La4In2N (I4/mmm, tetragonal) was studied in r2SCAN+rVV10, where its conventional cell volume equals 422.0 Å³, its number of atoms in the cell equals 14 and its volume per atom equals 30.14 Å³.
Within PET-MAD-S 1.6 (machine-learned potential), NbMo3 (P4/mmm, tetragonal) is found to have a conventional cell volume of 64.87 Å³ and a number of formula units Z of 1.
Within r2SCAN+rVV10, LaYMgO4 (P21/c, monoclinic) is found to have a conventional cell volume (28 atoms) of 373.0 Å³.
NaAlSi2N4 (Pc) was studied in r2SCAN+rVV10, where its conventional cell volume (Z = 2) equals 166.6 Å³.
In2Ga5P6Sb (R3m, rhombohedral) was studied in PET-OMat-S (machine-learned potential), where its conventional cell volume (hexagonal axes) equals 992.8 Å³ and its number of formula units Z equals 3.
Ag8In3Sb (R3m) was studied in DFT (PBEsol), where its conventional cell volume (hexagonal axes) equals 701.8 Å³, its number of atoms in the cell equals 36 and its volume per atom equals 19.50 Å³.
AlCu (P4/mmm, tetragonal) was studied in r2SCAN meta-GGA, where its conventional cell volume (Z = 1) equals 25.98 Å³ and its volume per atom equals 12.99 Å³.
Within PET-OMAD-S (machine-learned potential), SiC (carborundum) (P-6m2, hexagonal) is found to have a conventional cell volume of 17.80 Å³ and a number of atoms in the cell of 2.
Within DFT (PBEsol), BaSiSe3 (C2/m, monoclinic) is found to have a conventional cell volume (Z = 4) of 553.9 Å³ and a volume per atom of 27.69 Å³.
Within r2SCAN meta-GGA, Hf7ZrO16 (P1, triclinic) is found to have a conventional cell volume of 267.8 Å³, a number of formula units Z of 1 and a volume per atom of 11.16 Å³.
Within DFT (PBEsol), Ni2In-type Rb2S (P63/mmc) is found to have a conventional cell volume (6 atoms) of 189.7 Å³ and a volume per atom of 31.62 Å³.
MnRu (Amm2, orthorhombic) was studied in vdW-DF-C09, where its conventional cell volume (4 atoms) equals 48.20 Å³ and its volume per atom equals 12.05 Å³.
Within r2SCAN meta-GGA, NaN3 (sodium azide) (P-6m2, hexagonal) is found to have a conventional cell volume (4 atoms) of 57.32 Å³.
Within HSE06 hybrid DFT, HfInSeS (R3m, rhombohedral) is found to have a conventional cell volume (hexagonal axes, 12 atoms) of 298.2 Å³.
Within DFT (PBEsol), UAsTe (P4/nmm, tetragonal) is found to have a conventional cell volume (Z = 2) of 143.3 Å³.
SrScCuS3 (Cmcm, orthorhombic) was studied in DFT (PBEsol), where its conventional cell volume (24 atoms) equals 464.8 Å³ and its volume per atom equals 19.37 Å³.